Calculated properties

Ga4Ba2SeS3Te4 [Pm] / DFT (PBEsol) / formation energy: -0.95 eV/atom